{"formula": "rock-salt caesium bromide", "xc": "DFT (PBEsol)", "cell volume V (Z = 4) [Å³]": 373.0}
{"formula": "cubic barium zirconium oxide", "sg": "Pm-3m", "xc": "DFT (r2SCAN)", "unit cell volume [Å³]": 74.35, "number of formula units Z": 1}
{"formula": "TaRh", "sg": "R-3m", "xc": "PET-MAD-S 1.6 (machine-learned potential)", "cell volume V (hexagonal axes, 6 atoms) [Å³]": 95.59, "volume per atom [Å³]": 15.93}
{"formula": "tripotassium phosphide (K3P)", "sg": "P63/mmc", "xc": "DFT (PBEsol)", "unit-cell volume [Å³]": 274.2, "number of formula units Z": 2}
{"formula": "rutile-type iridium(IV) oxide", "xc": "DFT (r2SCAN)", "unit cell volume [Å³]": 64.56, "number of formula units Z": 2, "volume per atom [Å³]": 10.76}
{"formula": "Rb3NaH4Po4", "sg": "Imm2", "xc": "hybrid DFT (HSE06)", "unit cell volume [Å³]": 783.9, "number of formula units Z": 2}
{"formula": "AgZnSn", "sg": "P63mc", "xc": "DFT (r2SCAN)", "unit cell volume (6 atoms) [Å³]": 138.6}
{"formula": "Cs4PbCTe", "sg": "R3m", "xc": "DFT (PBE)", "conventional cell volume (hexagonal axes, 21 atoms) [Å³]": 1229, "volume per atom [Å³]": 58.51}